Zn₃IrTi₄ in P4/mmm | HSE | frequency of the lowest Γ-point optical mode (negative values denote imaginary frequencies): 52.12 cm⁻¹